Computed values

| Compound | Symmetry | Method | Remark | Result |
|---|---|---|---|---|
| In2Ga4P2Sb3As | P1, #1 | PET-OMAD-S (machine-learned potential) | - | cell volume V (12 atoms) 315.0 Å³ |
| CsMgZnBO3Br2 | R3 | SevenNet-l3i5 (machine-learned potential) | - | unit-cell volume (hexagonal axes) 719.3 Å³; number of atoms in the cell 27; volume per atom 26.64 Å³ |
| Nb16Sn5C12 | P-6m2, #187 | r2SCAN+rVV10 | - | volume of the conventional unit cell 455.4 Å³; number of formula units Z 1 |
| KAg2TaSe4 | Ama2, #40 | r2SCAN+rVV10 | - | cell volume V (32 atoms) 932.8 Å³ |
| Au2BiGaO4 | P-3m1, #164 | GGA-PBEsol | - | volume of the conventional unit cell 115.6 Å³; number of formula units Z 1 |
| ScCuZn2 | F-43m | r²SCAN | - | volume of the conventional unit cell (Z = 4) 238.9 Å³; volume per atom 14.93 Å³ |
| Cs2S3 | Cmc21, #36 | r2SCAN+rVV10 | - | unit cell volume 667.4 Å³; number of formula units Z 4 |
| Be4FeGe | F-43m | PET-OMat-S (machine-learned potential) | - | unit cell volume (24 atoms) 214.9 Å³; volume per atom 8.955 Å³ |
| Pb2Hg2STe3 | R3m | GGA-PBEsol | - | cell volume V (hexagonal axes) 876.7 Å³; number of atoms in the cell 24 |
| Tl2CdHfSe4 | C2/c, #15 | r2SCAN+rVV10 | - | unit-cell volume 842.6 Å³; number of atoms in the cell 32 |
| rock-salt SrSe | Fm-3m, #225 | GGA-PBEsol | - | volume of the unit cell (8 atoms) 237.2 Å³ |
| La2Ag4PbGa | R-3m, #166 | LDA | - | cell volume (hexagonal axes, 24 atoms) 516.5 Å³ |
| Al5Sb4Bi | I-4m2 | PET-OMAD-S (machine-learned potential) | - | unit cell volume 593.6 Å³; number of formula units Z 2 |
| Hf3ZrCN3 | Pm-3m | r²SCAN | - | volume of the conventional unit cell 95.36 Å³; number of atoms in the cell 8; volume per atom 11.92 Å³ |
| VPd9Ga2 | P4/mmm, #123 | r²SCAN | - | cell volume V (12 atoms) 175.0 Å³ |
| LaYNi2Te5 | C2 | r2SCAN+rVV10 | - | unit cell volume 3734 Å³; number of atoms in the cell 144 |
| Au4Si | C2221, #20 | MACE-MPA-0 (machine-learned potential) | doubtful | unit cell volume (Z = 4) 378.8 Å³ |
| HfTi2CN2 | P-3m1 | r²SCAN | - | cell volume (Z = 1) 63.14 Å³ |
| CrNbO4 | Cmcm, #63 | GGA-PBEsol | not the ground state | cell volume V (Z = 4) 297.0 Å³ |
| Y2O2Te | I4/mmm, #139 | GGA-PBEsol | - | cell volume V 186.1 Å³; number of atoms in the cell 10 |
| Mg2MnWN4 | P63/mmc | HSE | - | unit cell volume (16 atoms) 148.6 Å³; volume per atom 9.290 Å³ |
| FeMo2O4 | C2/m | r2SCAN+U | - | unit-cell volume 172.8 Å³; number of atoms in the cell 14 |
| Ru2NiSi6 | Immm, #71 | optB88-vdW | - | cell volume V (Z = 2) 261.8 Å³ |
| ordered Sr1.5Ca0.5LaTe3 | C2/m, #12 | r2SCAN+rVV10 | - | unit cell volume (24 atoms) 835.4 Å³ |
| Hf3C2N | I4/mmm | HSE | - | volume of the conventional unit cell (12 atoms) 146.3 Å³; volume per atom 12.19 Å³ |
| BaPdRhGe2 | F222, #22 | PET-OMat-S (machine-learned potential) | doubtful: it relaxed to a cell whose proportions differ from the given one's by over 8% | volume of the unit cell (Z = 12) 1348 Å³ |
| ordered Mg0.5Cd0.25Zn0.25Te | Pmm2, #25 | PET-OMat-S+D3(BJ) (machine-learned potential) | - | unit cell volume 257.4 Å³; number of atoms in the cell 8 |
| KAlGe2O6 | P-31m, #162 | HSE06+D3 | - | unit cell volume (Z = 1) 131.8 Å³ |
| Co3Ge | Cmcm, #63 | r²SCAN | - | unit cell volume 180.6 Å³; number of atoms in the cell 16 |
| CoNi2Cu2Al5 | P4mm, #99 | MS1 | - | conventional cell volume (Z = 1) 121.4 Å³ |
| Ge5Si9 | R3m | GGA-PBE | - | volume of the conventional unit cell (hexagonal axes, Z = 3) 905.3 Å³ |
| RuO2 | Pa-3 | r²SCAN | - | unit cell volume 113.3 Å³; number of formula units Z 4 |